DFT results

Ti$_6$Fe$_5$Co in Cmmm, no. 65 by r2SCAN meta-GGA => V/N 12.9 Å3/atom